Computed values

r2SCAN+rVV10 predicts that ZrHfSe2Te2 (#10) has a unit cell volume of 170.6 Å³, a number of atoms in the cell of 6 and a volume per atom of 28.43 Å³.

DFT (r2SCAN) predicts that Fe2CrO4 (Imma) has a unit cell volume (Z = 4) of 291.8 Å³.

rVV10 gives HfSnSe3Te (#156) a unit cell volume (Z = 1) of 167.5 Å³ and a volume per atom of 27.91 Å³.

DFT (r2SCAN) predicts that intermetallic LaNi4Zn (#65) has a unit cell volume (Z = 2) of 173.8 Å³ and a volume per atom of 14.48 Å³.

DFT (PBE) gives MgIn2GeO6 (#187) a unit cell volume (10 atoms) of 122.9 Å³ and a volume per atom of 12.29 Å³.

vdW-DF-cx gives HfTa3N4 (C2/m) a unit cell volume of 176.0 Å³, a number of atoms in the cell of 16 and a volume per atom of 11.00 Å³.

r2SCAN+rVV10 gives C28H32B2N8O2S4U (P-1) a unit cell volume of 800.0 Å³ and a number of atoms in the cell of 77.

hybrid DFT (HSE06) predicts that magnesium zinc selenide (MgZn2Se3) (#44) has a unit cell volume (Z = 2) of 290.5 Å³ and a volume per atom of 24.21 Å³.

r2SCAN+D3(BJ) predicts that sodium lithium copper sulfide (NaLiCu2S2) (#44) has a unit cell volume of 378.2 Å³ and a number of atoms in the cell of 24.

r2SCAN+rVV10 gives alpha-NaVO3 a unit cell volume of 537.2 Å³ and a number of atoms in the cell of 40.

DFT (r2SCAN) gives Cs2H2SSe (P1) a unit cell volume of 194.7 Å³, a number of atoms in the cell of 6 and a volume per atom of 32.45 Å³.

HSE06+D3 predicts that lead bismuth sulfide (PbBi2S4) (#166) has a unit cell volume (hexagonal axes, 21 atoms) of 522.9 Å³ and a volume per atom of 24.90 Å³.